{"compound": "Ti2TaNbC4", "space_group": "P2/m", "method": "DFT-r2SCAN", "44 component of the elastic stiffness tensor in Voigt notation [GPa]": 232, "55 component of the elastic stiffness tensor in Voigt notation [GPa]": 226, "66 component of the elastic stiffness tensor in Voigt notation [GPa]": 212, "15 component of the elastic stiffness tensor in Voigt notation [GPa]": -21.2, "25 component of the elastic stiffness tensor in Voigt notation [GPa]": 20.4, "35 component of the elastic stiffness tensor in Voigt notation [GPa]": -3.0}
{"compound": "BaPt5Si2", "space_group": "Immm", "method": "DFT-r2SCAN", "remark": "metallic, and in good metals electrons carry most of the heat", "B/G": 2.29, "vl [km/s]": 3.96, "transverse sound velocity [km/s]": 2.08, "average speed of sound [km/s]": 2.33, "Debye temperature θD [K]": 266, "minimum lattice thermal conductivity [W/(m K)]": 0.66}
{"compound": "Ba2NiFe10Sn2O22", "space_group": "P-3m1", "system": "300 K", "method": "r²SCAN+U", "phonon thermal conductivity along the a axis [W/(m K)]": 5.0, "lattice thermal conductivity along the b axis [W/(m K)]": 5.0, "lattice thermal conductivity along the c axis [W/(m K)]": 3.0}
{"compound": "Na3Li2PuO6", "space_group": "C2/m", "method": "DFT-r2SCAN", "electron effective mass m* [m₀]": 9.40}
{"compound": "C10H9CdNO8", "space_group": "P-1", "method": "r²SCAN+rVV10", "24 component of the elastic stiffness tensor in Voigt notation [GPa]": -7.0, "25 component of the elastic stiffness tensor in Voigt notation [GPa]": 1.5, "26 component of the elastic stiffness tensor in Voigt notation [GPa]": -6.7, "34 component of the elastic stiffness tensor in Voigt notation [GPa]": -4.3, "35 component of the elastic stiffness tensor in Voigt notation [GPa]": -10.7, "36 component of the elastic stiffness tensor in Voigt notation [GPa]": 2.4}
{"compound": "IrN2", "space_group": "P21/c", "system": "interstitial Na", "method": "r²SCAN, against HSE06's band edges", "EC − ED [eV]": 0.10, "trap depth of the deepest defect level, relative to the nearest band edge [eV]": 0.10}
{"compound": "ZnGa2SeSTe2", "space_group": "P1", "method": "DFT-PBEsol", "min. optical phonon freq. at Γ (imag. as negative) [cm-1]": 67.25}
{"compound": "Mg2Ni3Ir", "space_group": "P63/mmc", "method": "DFT-r2SCAN", "magnetization M [μ_B/atom]": 0.23}
{"compound": "NaAlF4", "space_group": "P21/c", "method": "r²SCAN shifted to the HSE06 gap", "long-wavelength refractive index": 1.35, "ε∞": 1.82, "refractive index at a wavelength of 589 nm": 1.35, "Δn(λ → ∞)": 0.007, "birefringence Δn at 589 nm": 0.007, "Abbe coefficient": 140}
{"compound": "LiSrInO3", "space_group": "P21/m", "method": "DFT-r2SCAN", "average Bader volume of Li [Å³]": 2.5, "average Bader volume of Sr [Å³]": 16.9, "average Bader volume of In [Å³]": 12.2, "average Bader volume of O [Å³]": 15.5}
{"compound": "Mg3Rh2Ga4", "space_group": "C2/m", "method": "DFT-r2SCAN", "46 component of the elastic stiffness tensor in Voigt notation [GPa]": 22.2}
{"compound": "Li2GeO3", "space_group": "Cmc21", "method": "DFT-r2SCAN", "ΔE(VB1–VB2) [eV]": 0.00}